Calculated properties

BiAsSe2Te in R3m by DFT-LDA => unit cell volume (hexagonal axes) 384.9 Å³, number of formula units Z 3
monoclinic Lu2Cu2S2TeSe in Cm by HSE06 hybrid DFT => unit-cell volume 366.1 Å³, number of formula units Z 2, volume per atom 22.88 Å³
Mg3CdS4 in R-3m by r2SCAN+rVV10 => unit cell volume (hexagonal axes) 435.6 Å³, number of formula units Z 3, volume per atom 18.15 Å³
rhombohedral GaScAl2O6 in R3 by MACE-MPA-0 (machine-learned potential) => conventional cell volume (hexagonal axes) 294.3 Å³, number of formula units Z 3, volume per atom 9.810 Å³
tetragonal Sn5MgSe6 in P4mm by r2SCAN+rVV10 => unit-cell volume (12 atoms) 332.4 Å³
Zn2AsN3 in Cmc21 by r2SCAN meta-GGA => unit cell volume (Z = 4) 275.6 Å³
Sc4PSeS2 in P2/m by PET-OMat-S (machine-learned potential) => volume of the conventional unit cell (Z = 1) 150.2 Å³
tetragonal FeCoNi in I4mm by PET-OMat-S (machine-learned potential) => conventional cell volume (6 atoms) 66.72 Å³, volume per atom 11.12 Å³